DFT results

Formula, Space group, Theory, Remark, Result
sederholmite (NiSe), -, RPBE, -, volume of the unit cell (Z = 2) 64.43 Å³
Li5CuO4, C2/m, r²SCAN, -, conventional cell volume 187.4 Å³; number of formula units Z 2
trigonal VReS3Se, #156, r2SCAN+D3(BJ), -, unit cell volume (6 atoms) 104.5 Å³
wurtzite-stannite Ag2HgSnSe4, -, PBEsol, -, volume of the unit cell 437.9 Å³; number of formula units Z 2
tetragonal cobalt nickel silicide Co2Ni3Si10, #139, r²SCAN, -, volume of the conventional unit cell (30 atoms) 379.9 Å³; volume per atom 12.66 Å³
orthorhombic LaZn2 intermetallic, #74, SevenNet-l3i5 (machine-learned potential), -, volume of the conventional unit cell (12 atoms) 273.0 Å³; volume per atom 22.75 Å³
LuRu2P2, I4/mmm, r²SCAN, -, volume of the unit cell 151.3 Å³; number of atoms in the cell 10; volume per atom 15.13 Å³
monoclinic ZnSBr2, #3, r²SCAN, -, volume of the conventional unit cell (32 atoms) 1087 Å³; volume per atom 33.96 Å³
monoclinic BaGeP2S6, #4, r2SCAN+rVV10, -, unit cell volume (Z = 2) 489.0 Å³
hexagonal barium palladium oxide BaPdO3, #182, PBEsol, -, unit cell volume 166.6 Å³; number of formula units Z 2; volume per atom 16.66 Å³
tetragonal TaVMoRu intermetallic, #99, MACE-MPA-0 (machine-learned potential), -, volume of the conventional unit cell (4 atoms) 61.26 Å³
orthorhombic In2PBr, #31, SevenNet-0 (machine-learned potential), doubtful: it relaxed to a cell whose proportions differ from the given one's by over 8%, unit cell volume 233.9 Å³; number of formula units Z 2
triclinic Cu14Hg6CdIn13BS35, #1, r2SCANh, -, conventional cell volume 1511 Å³; number of atoms in the cell 70
tetragonal Mg3Lu4Ga intermetallic, #123, PBEsol, -, volume of the conventional unit cell 189.0 Å³; number of formula units Z 1
hexagonal hafnium gallium carbide Hf3GaC2, #194, r²SCAN, -, unit-cell volume 180.0 Å³; number of formula units Z 2; volume per atom 15.00 Å³
orthorhombic SiGe2S6, #43, PBEsol, doubtful: two programs disagree under PBEsol, volume of the unit cell (72 atoms) 1938 Å³; volume per atom 26.92 Å³